DFT results

Within DFT (r2SCAN), GaLaY in No. 62 is found to have an energy above hull of 2 meV/atom, a cohesive energy of 4.16 eV/atom, a states at Fermi level of 0.37 per eV per atom, an unenhanced Sommerfeld coefficient of 2.61 mJ/(mol K²) and a density of 5.66 g/cm³.
Within r2SCAN+rVV10, fibrous red P in No. 2 is found to have an isochoric heat capacity (50 K) of 3.7 J/(mol K), an isochoric heat capacity (100 K) of 8.7 J/(mol K), an isochoric heat capacity (200 K) of 17.0 J/(mol K), an isochoric heat capacity (298 K) of 20.6 J/(mol K), an isochoric heat capacity (600 K) of 23.7 J/(mol K) and an isochoric heat capacity (1000 K) of 24.5 J/(mol K). As measured, P (I-43m) has a heat capacity of 23.84 J/(mol K) (solid P4).
amorphous Mo60Y24Ti16 was studied in DFT (r2SCAN) (remark: a learned potential made the glass), where its states at Fermi level equals 0.95 per eV per atom and its bare Sommerfeld coefficient equals 2.8 ×10⁻⁴ k_B/K per atom.
CdCs₂F₆Rb in No. 225 was studied in DFT (r2SCAN), where its energy above hull equals 20 meV/atom, its cohesive energy equals 3.39 eV/atom, its states at Fermi level equals 0.56 per eV per atom, its unenhanced Sommerfeld coefficient equals 13.2 mJ/(mol K²) and its density equals 4.51 g/cm³.
Ca₃CeMn₄O₁₂ in No. 6 was studied in r2SCAN+U, where its energy above hull equals 11 meV/atom, its states at Fermi level equals 0.15 per eV per atom, its unenhanced Sommerfeld coefficient equals 6.8 mJ/(mol K²) and its density equals 5.13 g/cm³.
Within PBEsol+DMFT, Al₃FeTiZr in No. 160 is found to have an electronic heat capacity coefficient γ of 31.134 mJ/(mol K²).
CaLa2SnO6 in R-3 was studied in DFT (r2SCAN), where its vibrational entropy (50 K) equals 24 J/(mol K), its vibrational entropy (100 K) equals 72 J/(mol K), its vibrational entropy (200 K) equals 165 J/(mol K), its vibrational entropy (298 K) equals 240 J/(mol K), its vibrational entropy (600 K) equals 396 J/(mol K) and its vibrational entropy (1000 K) equals 519 J/(mol K).
Within PBEsol+DMFT, MoS₄Zr in No. 8 is found to have an electronic heat capacity coefficient γ of 11.574 mJ/(mol K²).
Within DFT (r2SCAN), zinc-blende AlP in No. 216 is found to have a volume at 300 K of 20.69 Å³/atom, a density at 300 K of 2.33 g/cm³, a static bulk modulus of 91 GPa, a bulk modulus at 0 K of 89 GPa, a bulk modulus at 300 K of 89 GPa and a heat capacity at constant pressure at 300 K of 41.0 J/(mol K). In the lab, it shows a density of 2.424 g/cm³ (zincblende, calculated from crystal structure), a bulk modulus of 95 GPa and a heat capacity of 42.2 J/(mol K) (300 K).
CaS2 in I4/mcm was studied in DFT (PBEsol), where its heat capacity at constant pressure at 300 K equals 69.09 J/(mol K), its entropy at 298.15 K equals 84.15 J/(mol K) and its long-wavelength refractive index (mean over directions) equals 2.552.
Within PBEsol+DMFT, AlFeSi₂ in No. 63 is found to have an electronic heat capacity coefficient γ of 4.548 mJ/(mol K²).
F₄Pt in No. 43 was studied in DFT (r2SCAN), where its vibrational entropy (50 K) equals 12.5 J/(mol K), its vibrational entropy (100 K) equals 36.5 J/(mol K), its vibrational entropy (200 K) equals 82.0 J/(mol K), its vibrational entropy (298 K) equals 118.0 J/(mol K), its vibrational entropy (600 K) equals 194.5 J/(mol K) and its vibrational entropy (1000 K) equals 256.0 J/(mol K).
Within DFT (r2SCAN), Al₆CrTi in No. 123 is found to have an energy above hull of 9 meV/atom, a cohesive energy of 4.03 eV/atom, a states at Fermi level of 0.35 per eV per atom, an unenhanced Sommerfeld coefficient of 6.64 mJ/(mol K²) and a density of 3.59 g/cm³.
scheelite-type GeHfO₄ was studied in DFT (r2SCAN), where its vibrational entropy (50 K) equals 4.8 J/(mol K), its vibrational entropy (100 K) equals 21.6 J/(mol K), its vibrational entropy (200 K) equals 62.4 J/(mol K), its vibrational entropy (298 K) equals 100.2 J/(mol K), its vibrational entropy (600 K) equals 186.0 J/(mol K) and its vibrational entropy (1000 K) equals 258.0 J/(mol K).
Al₄Ir₃Pt in No. 123 was studied in DFT (r2SCAN), where its energy above hull equals 37 meV/atom, its cohesive energy equals 6.20 eV/atom, its states at Fermi level equals 0.17 per eV per atom, its unenhanced Sommerfeld coefficient equals 3.28 mJ/(mol K²), its density equals 13.31 g/cm³ and its formation energy with spin-orbit coupling equals -0.987 eV/atom.
MoTi₃Zn₂ in No. 123 was studied in DFT (r2SCAN), where its energy above hull equals 12 meV/atom, its cohesive energy equals 3.99 eV/atom, its states at Fermi level equals 0.81 per eV per atom, its unenhanced Sommerfeld coefficient equals 11.46 mJ/(mol K²) and its density equals 6.56 g/cm³.
K3PS4 in Pnma was studied in r2SCAN+rVV10, where its vibrational entropy (50 K) equals 36.0 J/(mol K), its vibrational entropy (100 K) equals 100.8 J/(mol K), its vibrational entropy (200 K) equals 199.2 J/(mol K), its vibrational entropy (298 K) equals 268.0 J/(mol K), its vibrational entropy (600 K) equals 399.2 J/(mol K) and its vibrational entropy (1000 K) equals 499.2 J/(mol K).
Within DFT (PBEsol), CaPbTe₂ in No. 166 is found to have a lowest optical phonon at the zone centre (negative if imaginary) of 60.24 cm⁻¹, a mean electronic relative permittivity of 11.04, a mean linear thermal expansion coefficient at 300 K of 15.90 10⁻⁶/K, a mean Grüneisen parameter at 300 K of 1.625, a heat capacity at constant pressure at 300 K of 100.00 J/(mol K) and an entropy at 298.15 K of 189.84 J/(mol K).
Within DFT (r2SCAN), IrSiY in No. 129 is found to have an energy above hull of 68 meV/atom, a cohesive energy of 6.38 eV/atom, a states at Fermi level of 0.38 per eV per atom, an unenhanced Sommerfeld coefficient of 2.67 mJ/(mol K²), a density of 9.04 g/cm³ and a formation energy with spin-orbit coupling of -1.061 eV/atom.
Within r2SCAN+DMFT at 600 K with a fixed double counting, B₃Ti₂ in No. 63 is found to have a magnetic ions' share of the states at the poorer edge of the gap by DMFT, taken as 0 if there is no gap or a wide band sets it of 0.00 % and an electronic heat capacity coefficient by DMFT of 3.45 mJ/(mol K²).
Within DFT (r2SCAN), Al₆LaY₂ in No. 191 is found to have an energy above hull of 56 meV/atom, a cohesive energy of 4.26 eV/atom, a states at Fermi level of 0.45 per eV per atom, an unenhanced Sommerfeld coefficient of 9.54 mJ/(mol K²) and a density of 3.99 g/cm³.
Within DFT (r2SCAN), CuMnNiPt in No. 216 is found to have an energy above hull of 111 meV/atom, a cohesive energy of 4.63 eV/atom, a states at Fermi level of 0.40 per eV per atom, an unenhanced Sommerfeld coefficient of 3.76 mJ/(mol K²), a density of 11.91 g/cm³ and a formation energy with spin-orbit coupling of -0.259 eV/atom.
Within r2SCAN+rVV10, Ge₂Rb₂S₅ in No. 15 is found to have an isochoric heat capacity (50 K) of 81.9 J/(mol K), an isochoric heat capacity (100 K) of 135.9 J/(mol K), an isochoric heat capacity (200 K) of 185.4 J/(mol K), an isochoric heat capacity (298 K) of 203.4 J/(mol K), an isochoric heat capacity (600 K) of 218.7 J/(mol K) and an isochoric heat capacity (1000 K) of 222.3 J/(mol K).
Within DFT (r2SCAN), SrAu2Sn2 in C2/m is found to have an energy above hull of 28 meV/atom, a cohesive energy of 3.59 eV/atom, a states at Fermi level of 0.38 per eV per atom, an unenhanced Sommerfeld coefficient of 4.55 mJ/(mol K²), a density of 9.35 g/cm³ and a formation energy with spin-orbit coupling of -0.563 eV/atom.
Within PBEsol+DMFT, Hf₂S₂Se₄V in No. 8 ((001) plane strained biaxially by -1%) is found to have an electronic heat capacity coefficient γ of 31.707 mJ/(mol K²).
Ca₂N₂Si in No. 64 was studied in DFT (r2SCAN), where its energy above hull equals 64 meV/atom, its cohesive energy equals 4.87 eV/atom, its states at Fermi level equals 0.04 per eV per atom, its unenhanced Sommerfeld coefficient equals 0.50 mJ/(mol K²) and its density equals 2.99 g/cm³.
tetragonal Fe2B in I4/mcm was studied in PBEsol+DMFT, where its electronic heat capacity coefficient γ equals 43.92 mJ/(mol K²). In experiments on it, the Sommerfeld coefficient is 10.641 mJ/(mol K²).
GeRu₈ in No. 139 was studied in PBEsol+DMFT, where its electronic heat capacity coefficient γ equals 23.796 mJ/(mol K²).
Within r2SCAN+rVV10, Ge₄₁As₂₈Te₃₁ glass (remark: a learned potential made the glass) is found to have a vibrational entropy at 300 K of 5.00 k_B per atom and a zero-point energy of 24.8 meV/atom.
Within DFT (r2SCAN), V4Mo2Cr3 in P-3m1 is found to have an energy above hull of 65 meV/atom, a cohesive energy of 4.49 eV/atom, a states at Fermi level of 0.75 per eV per atom, an unenhanced Sommerfeld coefficient of 16.02 mJ/(mol K²) and a density of 7.56 g/cm³.
PbW2O8 in P2/c was studied in a learned potential, harmonic, at constant volume, without any electrons' part, on a structure that the potential relaxed and DFT didn't, where its harmonic heat capacity at 298 K by a learned potential equals 200 J/(mol K).
BaMn3(BO3)4 in R32 was studied in r2SCAN+U, where its energy above hull equals 94 meV/atom, its states at Fermi level equals 0.14 per eV per atom, its unenhanced Sommerfeld coefficient equals 6.4 mJ/(mol K²) and its density equals 4.27 g/cm³.